tetragonal Sr2MgAu4Ge3 (strontium magnesium gold germanide) (P-4m2) | r2SCAN | calculated band gap with spin-orbit coupling: 0.00 eV
monoclinic RbKAuAs (rubidium potassium gold arsenide) (P2_1/m), (010) plane strained biaxially by -2.25%, remaining dimensions unchanged | r2SCAN | lowest optical phonon at the zone centre (negative if imaginary): 43.62 cm⁻¹
HfNbMo (Imma) | r2SCAN | density: 10.81 g/cm³ | mean distance to the nearest neighbour: 2.845 Å | lattice constant a: 5.349 Å | lattice constant b: 5.527 Å | lattice constant c: 7.635 Å | mean distance from the Hf site to its 16 nearest neighbours: 3.216 Å
LaCu3Co4O12 (Im-3) | r²SCAN+U | distance to the next valence band: 0.00 eV
KNa2YCl6 (R3), +3% biaxial strain in the (0001) plane | HSE06 | calculated smallest direct gap: 6.619 eV | energy relative to the unstrained cell: 4.430 meV/atom | mean in-plane stress, positive in tension: 0.900 GPa
Sr2Ti7O16 (R-3), neutral O vacancy, site 6c at 0 0 0.43, O-rich | r2SCAN | unrelaxed formation energy: 5.09 eV | change of net moment: 2 μB
Ca12Zn6Ga (Im-3) | r2SCAN | volume: 29.6 Å³ per atom
monoclinic AsTeS3 (P2_1/c) | r²SCAN + spin-orbit coupling | valence spin splitting: 0.00 meV | valence spin splitting coefficient α: 0.00 eV Å | conduction spin splitting: 0.00 meV | conduction spin splitting coefficient α: 0.00 eV Å